Compound; Symmetry; Case; Theory; Remark; Result
La5InS4; I4/m; -; r2SCAN+rVV10; -; "S NQCC (absolute value) 1.13 MHz; S NQR frequency ν_NQR (highest line) 0.568 MHz"
50.4Bi2O3·49.6WO3 glass; -; -; r2SCAN+rVV10; "a learned potential made the glass; the cells have voids"; mass density 7.53 g/cm3
B2CeOs2; Fddd; (111) facet, Ce-terminated, with B beneath; r2SCAN; -; site-projected magnetic moment of the outermost Ce atoms 0.93 μ_B
F6Ni2Sr; P-31m; at 300 K; r2SCAN+U; -; "lattice thermal conductivity along the a axis 4.8 W/mK; lattice thermal conductivity along the b axis 4.8 W/mK; lattice thermal conductivity κl in the c direction 3.6 W/mK"
orthorhombic zinc monoantimonide; Pbca; self-trapped electron polaron; r2SCAN; no self-trapped carrier was found; trapping energy E_trap 0.00 eV
C14H17NO3; Cc; -; r2SCAN+rVV10; -; "me*[010] 5.9 m₀; c-axis electron effective mass 12 m₀; effective electron mass along a* 22 m₀"
AgO6RuTe; P-31c; -; r2SCAN; -; "Vzz at the Te nucleus 5.12 ×10²¹ V/m²; EFG asymmetry parameter η at the Te site 0.05; Vzz at the O nucleus -9.18 ×10²¹ V/m²; EFG asymmetry parameter η at the O site 0.82; O NQCC (absolute value) 5.68 MHz; O NQR frequency ν_NQR (highest line) 1.55 MHz"
RhTaV2; P42/mmc; -; r2SCAN; -; "5d orbital population per Ta atom (occupied states) 4.1; occupied Ta 5d band center relative to the Fermi level -2.60 eV; 3d orbital population per V atom (occupied states) 3.9; occupied V 3d band center relative to the Fermi level -1.73 eV; 4d orbital population per Rh atom (occupied states) 8.1; occupied Rh 4d band center relative to the Fermi level -3.62 eV"
NpO8RbV2; C2/m; -; r2SCAN+U; -; "energy above hull (E_hull) 24 meV atom⁻¹; ρ 4.07 g/cm3"
GaSn2Ta5; I4/mcm; -; r2SCAN; -; "Drude plasma energy ħΩ_p 3.06 eV; root mean square (RMS) electron velocity on the Fermi surface 3.48 ×10⁵ m/s; ρ0λ product 20.3 ×10⁻¹⁶ Ω m²; smallest principal plasma frequency 2.51 eV; ωp,max 3.92 eV; ρλ along the most favorable axis 13.5 ×10⁻¹⁶ Ω m²"
N5Nb2VZr2; P3m1; on the lattice of Ta2Nb2VN5; HSE06; -; calculated electronic band gap 0.00 eV
C3H10CuO8; P-1; -; HSE06; -; calculated min. direct gap 4.43 eV